Simulation summary

## monoclinic Ag2CdGeTe3Se [#8], In_Cd center, at the chemical potential limit most favorable to the defect
r²SCAN+rVV10 with HSE06 band edges results
formation energy (charge +1, Fermi level at VBM): 0.09 eV
formation energy (charge 0, Fermi level at VBM): 0.72 eV
formation energy (charge -1, Fermi level at VBM): 1.93 eV